Simulation summary

| Formula | Symmetry | Method | Result |
|---|---|---|---|
| Ti2TaOs2Au2 | I4/mmm, tetragonal | r2SCAN meta-GGA | unit cell volume 221.8 Å³; number of formula units Z 2 |
| Li5Nb4SbF30 | P3, trigonal | r²SCAN+rVV10 | unit-cell volume (40 atoms) 478.8 Å³ |
| CsBaBiO4 | I4mm | r2SCAN meta-GGA | volume of the unit cell (14 atoms) 260.0 Å³ |
| ordered NaIn0.5Al0.5Te2 | I-42m, tetragonal | HSEsol | unit cell volume (16 atoms) 467.2 Å³ |
| K2Mg2SbBi | P4mm, tetragonal | HSE06 hybrid DFT | volume of the unit cell (6 atoms) 197.0 Å³; volume per atom 32.83 Å³ |
| MgNi5AsP | C2/c | DFT (PBEsol) | unit-cell volume 400.4 Å³; number of formula units Z 4; volume per atom 12.51 Å³ |
| BeZn2Te3 | Cmc21 | r2SCAN meta-GGA | unit cell volume (Z = 4) 634.8 Å³ |
| Mg3STe2 | I-4m2, tetragonal | PBEsol+D3 | unit-cell volume (Z = 2) 345.2 Å³; volume per atom 28.76 Å³ |
| NaAlO2 | Pna21 | DFT (PBE) | conventional cell volume (16 atoms) 205.1 Å³ |
| strontium orthogermanate | Ama2, orthorhombic | vdW-DF-cx | conventional cell volume 429.5 Å³; number of formula units Z 4 |
| Ag3Au2Ga5O10 | R3m | r2SCAN meta-GGA | unit cell volume (hexagonal axes) 719.4 Å³; number of atoms in the cell 60 |
| simple cubic elemental antimony | - | SCAN | volume of the conventional unit cell 28.87 Å³; number of atoms in the cell 1 |
| Au5Ga4Sb3 | R-3m, rhombohedral | r²SCAN+rVV10 | cell volume V (hexagonal axes) 761.8 Å³; number of atoms in the cell 36 |
| MoZr2TiN2 | Amm2 | r2SCAN meta-GGA | cell volume (Z = 2) 169.1 Å³ |
| Cd2Al4Se7S | R3m, rhombohedral | PET-MAD-S 1.6 (machine-learned potential) | unit cell volume (hexagonal axes) 941.2 Å³; number of formula units Z 3 |
| Cu2AgC3N3S3 | Cm, monoclinic | HSE03 | unit cell volume 471.4 Å³; number of atoms in the cell 24 |
| ZnMn2WN4 | I-42m | HSE06 hybrid DFT | cell volume V 202.9 Å³; number of atoms in the cell 16 |
| Zn2AsBr | P3m1, trigonal | PBE+D3(BJ) | cell volume V (Z = 3) 304.5 Å³ |
| ordered Hf0.5Ti0.5Ge | Pmma, orthorhombic | optB88-vdW | volume of the unit cell 139.9 Å³; number of atoms in the cell 8; volume per atom 17.49 Å³ |
| Sr2MgPd2 | C2/m | r2SCAN meta-GGA | unit-cell volume (20 atoms) 525.4 Å³ |
| bismuth orthoarsenate | Pmn21, orthorhombic | r2SCAN meta-GGA | unit cell volume (Z = 2) 175.1 Å³ |
| RhS2 | Pa-3 | DFT (PBEsol) | unit cell volume 181.7 Å³; number of formula units Z 4 |
| TaRu3 | Pm-3m, cubic | HSE06 hybrid DFT | cell volume V (4 atoms) 57.19 Å³; volume per atom 14.30 Å³ |
| Sc5Mg4Zn | P4/mmm | r2SCAN meta-GGA | unit cell volume 222.8 Å³; number of formula units Z 1; volume per atom 22.28 Å³ |